Calculations on ScTi2V (P4/mmm) with DFT-r2SCAN yield a magnetisation of 0.018 T and a spin polarisation at Fermi level of 77 %.